Computed values

| compound | space group | theory | result |
|---|---|---|---|
| Cr32N3 | P2/m | r²SCAN | convex hull distance ΔE_hull 87 meV atom⁻¹; cohesion energy 3.66 eV/atom; D(E_F) 0.37 per eV per atom; bare electronic specific heat coefficient γ 30.4 mJ/(mol K²); density 6.54 g/cc |
| ZrGa2Ge | I4/mmm | r²SCAN | convex hull distance ΔE_hull 94 meV atom⁻¹; cohesion energy 4.22 eV/atom; D(E_F) 0.53 per eV per atom; bare electronic specific heat coefficient γ 5.00 mJ/(mol K²); density 7.26 g/cc |
| Ni5PdB2 | Immm | r²SCAN | convex hull distance ΔE_hull 96 meV atom⁻¹; cohesion energy 5.12 eV/atom; D(E_F) 0.50 per eV per atom; bare electronic specific heat coefficient γ 9.36 mJ/(mol K²); density 8.62 g/cc |
| Nb4Mo2Sn3C3 | C2/c | r²SCAN | convex hull distance ΔE_hull 88 meV atom⁻¹; cohesion energy 6.12 eV/atom; D(E_F) 0.54 per eV per atom; bare electronic specific heat coefficient γ 15.2 mJ/(mol K²); density 8.54 g/cc; ΔE_f with SOC -0.314 eV/atom |